- Y2TiN [Immm]: r2SCAN surface energy of the most stable facet and termination in the N-rich limit 0.87 J m⁻², N-rich-limit work function ϕ of the energetically favoured termination of the easiest-to-form face 3.00 eV